Simulation summary

Crystal & Symmetry & Functional & S$_{vib}$(50 K) [J/(mol K)] & S$_{vib}$(100 K) [J/(mol K)] & S$_{vib}$(200 K) [J/(mol K)] & S$_{vib}$(298 K) [J/(mol K)] & S$_{vib}$(600 K) [J/(mol K)] & S$_{vib}$(1000 K) [J/(mol K)] \\
\hline
Al$_{2}$GeO$_{5}$ & Cmcm, orthorhombic & r2SCAN & 3.2 & 16.8 & 60.8 & 106.4 & 216.8 & 311.2 \\
Pr$_{3}$Si$_{2}$S$_{8}$I & C2/c, monoclinic & r2SCAN & 53 & 148 & 309 & 427 & 654 & 829 \\
Cr(PO$_{4}$)F & C2/c, monoclinic & r2SCAN+U & 5.6 & 22.4 & 66.5 & 107.1 & 203.0 & 284.9 \\
Ag5MgSbO6 & P-31c & r2SCAN & 47 & 121 & 248 & 348 & 552 & 712 \\
Ba$_{2}$Zn$_{2}$As$_{3}$ & C2/m, monoclinic & r2SCAN+rVV10 & 39.2 & 112.7 & 217.0 & 283.5 & 403.2 & 492.1 \\
CuFe5O8 & F-43m & r2SCAN+U & 13 & 56 & 164 & 263 & 476 & 647 \\
olivine-type NaErGeO$_{4}$ & - & r2SCAN & 9.8 & 38.5 & 98.0 & 147.0 & 252.0 & 336.7 \\
strontium orthostannate (Sr2SnO4) & P4$_{2}$/ncm, tetragonal & r2SCAN & 13.3 & 49.0 & 118.3 & 172.2 & 282.1 & 368.2 \\
Ca$_{3}$Al$_{3}$SbSi$_{2}$O$_{14}$ & P321, trigonal & r2SCAN & 21 & 87 & 242 & 380 & 699 & 971 \\
nickel cobalt cyclotetraphosphate (NiCoP4O12) & C2/c, monoclinic & r2SCAN+U & 16 & 67 & 178 & 279 & 513 & 720 \\
Pd$_{8}$In$_{2}$Se & P4/mmm, tetragonal & r2SCAN & 51 & 161 & 321 & 426 & 614 & 752 \\
layered Li$_{2}$MnO$_{3}$ & - & r2SCAN+U & 1.2 & 9.6 & 43.2 & 79.8 & 166.8 & 238.8 \\